compound & symmetry & system & theory & cleavage energy [J/m2] \\
\hline
monoclinic Mg₂MnCl₆ & C2/m, monoclinic & 2D sheet, 1 layer thick & rVV10 & 0.2 \\